DFT results

Formula & Symmetry & Method & Result \\
\hline
low-temperature germanium disulphide & Fdd2, #43 & r2SCAN meta-GGA & conventional cell volume (72 atoms) 1932 Å³ \\
GaCu2Zr & P4/mmm, #123 & GGA-PBEsol & conventional cell volume (4 atoms) 60.43 Å³ \\
Mn5Si3O12 & Ia-3d, #230 & PBEsol, at 300 K with vibrations, on the crystal relaxed again in that & conventional cell volume 1661 Å³; number of formula units Z 8 \\
B2 MgAg & Pm-3m & RPBE & conventional cell volume 38.85 Å³; number of formula units Z 1; volume per atom 19.42 Å³ \\